## tetragonal Cr2Th3N6 (space group #139), double counting: following, bands: pbesol, kelvin: 600
PBEsol+DMFT at 600 K results
spectral weight on magnetic ions normalised to the total at the poorer edge of the DMFT energy gap, assigned 0 if there is no gap or a broad band sets it: 0.00 %

## Ra2BrCl3 (space group P-4m2)
r2SCAN+rVV10 results
energy above the convex hull: 45 meV/atom
cohesive energy: 4.29 eV/atom
D_calc: 4.88 g/cm3
heat of formation with spin-orbit effects included: -2.825 eV/atom